Task: estimate the r2SCAN result for CdPbSTe (R3m).
Answer: unit cell volume (hexagonal axes, 12 atoms) 326.6 Å³

Task: estimate the r2SCAN result for tricalcium tellurate (R-3, no. 148).
Answer: unit cell volume (hexagonal axes, 60 atoms) 844.2 Å³

Q: What does r2SCAN give for MnCuZn6 (P4/mmm)?
A: The unit cell volume (8 atoms) is 108.1 Å³.

Task: estimate the MS1 result for In2B2PAsSb2 (Amm2).
Answer: unit cell volume 357.0 Å³ and number of atoms in the cell 16

Q: What does r2SCAN give for RbTeO₃ (I4mm, no. 107)?
A: The unit cell volume is 339.2 Å³ and the number of formula units Z is 4.

Task: estimate the r2SCAN result for LaYCu2 (Amm2).
Answer: unit cell volume (Z = 2) 186.2 Å³ and volume per atom 23.27 Å³

Q: What does r2SCAN+rVV10 give for Tl3TaSe3S (R3m)?
A: The unit cell volume (hexagonal axes) is 718.1 Å³, the number of formula units Z is 3 and the volume per atom is 29.92 Å³.

Task: estimate the MACE-MPA-0 (machine-learned potential) result for Mg₂Zr₂Ga (I4/mmm, no. 139).
Answer: unit cell volume 207.0 Å³ and number of formula units Z 2

Q: What does r2SCAN+rVV10 give for CaPb₃I₂Br₆ (C2/m, no. 12)?
A: The unit cell volume is 895.2 Å³ and the number of atoms in the cell is 24.

Task: estimate the r2SCAN result for Pb₃GeS₂Se₂ (Cmmm, no. 65).
Answer: unit cell volume (16 atoms) 420.9 Å³

Task: estimate the r2SCAN result for Zr2TeSe (Amm2).
Answer: unit cell volume 175.9 Å³ and number of atoms in the cell 8

Q: What does HSE06+D3(BJ) give for YZnNS (R-3m, no. 166)?
A: The unit cell volume (hexagonal axes, 24 atoms) is 401.2 Å³ and the volume per atom is 16.72 Å³.